Simulation summary

We ran r2SCAN meta-GGA on RhPt₆Cu in No. 123 and found that its interband ε2 (3 eV) is 12 and its interband ε2 (5 eV) is 4.7. When ScNb6Sn6 in P6/mmm is calculated with r2SCAN meta-GGA, the reflectance (450 nm) is 46 %, the reflectance (550 nm) is 48 %, the reflectance (633 nm) is 52 % and the reflectance (650 nm) is 52 %. When Co₂NiPt₆ in No. 69 is calculated with r2SCAN meta-GGA, the volume is 14.0 Å³/atom. When amorphous Hf76Ti13La11 oxide is calculated with r2SCAN+rVV10 (remark: a learned potential made the glass), the mean Born charge (Hf) is 5.02 e, the mean Born charge (La) is 4.38 e, the mean Born charge (O) is -2.53 e and the mean Born charge (Ti) is 4.72 e. We ran TM on Ba₂Mg₃In₄Al in No. 21 and found that its density of states within about 0.4 eV of the Fermi level is 0.453 states/eV per atom. When an Al substitutional on Zn complexed with a N substitutional on Se in ZnSe (zinc selenide) is calculated with HSE06 hybrid DFT, the binding energy (positive if they attract) (Al_Zn(+1) + N_Se(-1) → Al_Zn–N_Se(0)) is 1.01 eV. When RbNiBr₃ (rubidium nickel tribromide) in No. 194 is calculated with r2SCAN+U+rVV10, the electrons per atom (filled shells, Rb 4p) is 6.0, the band centre from the valence band top (filled shells, Rb 4p) is -9.51 eV, the electrons per atom (filled shells, Ni 3d) is 8.3, the band centre from the valence band top (filled shells, Ni 3d) is -3.31 eV, the electrons per atom (filled shells, Br 4p) is 5.6 and the band centre from the valence band top (filled shells, Br 4p) is -1.62 eV. We ran r2SCAN with HSE06 band edges on an interstitial H atom in Sr₃InRhO₆ in No. 167 (in the growth that favours it most) and found that its formation energy with Fermi level in mid gap is 1.47 eV. We ran r2SCAN meta-GGA on LiCaAlSi2 in I-4m2 and found that its mean Bader charge (Li) is 0.84 e, its mean Bader charge (Ca) is 1.39 e, its mean Bader charge (Al) is 1.56 e and its mean Bader charge (Si) is -1.90 e. When Mo₂WRu₃Ni₆ in No. 12 is calculated with HSE06 hybrid DFT, the density of states within about 0.4 eV of the Fermi level is 0.540 states/eV per atom and the energy of mixing from WRuNi2 and MoRuNi2 in the P4/mmm structure is -0.976 meV/atom. We ran r2SCAN+SOC on Ga₂Te₃ (gallium(III) telluride) in No. 109 (remark: The undoped crystal's own electrons and holes change the coefficient by 10 μV/K or more up to 10¹⁸ per cm³ at 900 K, and the second set's often at heavier doping and lower temperature too. Those values hang on the gap, and on giving electrons and holes the same relaxation time. r2SCAN usually makes a gap too narrow. HSE06 gives these bands a gap of 1.41 eV) and found that its undoped conductivity over relaxation time (600 K) is 0.00022 ×10¹⁸ per Ω m s and its undoped conductivity over relaxation time (900 K) is 0.012 ×10¹⁸ per Ω m s. We ran r2SCAN meta-GGA on BaMg₃Cu in No. 221 and found that its unscreened plasma energy of free electrons is 3.14 eV, its lowest plasmon is 9.73 eV, its plasmonic quality −ε1/ε2 at 633 nm is 0.02, its sunlight absorbed by an opaque piece is 46 %, its daylight through a 10 nm film is 24 % and its mean interband ε2 from 800 to 2500 nm is 20.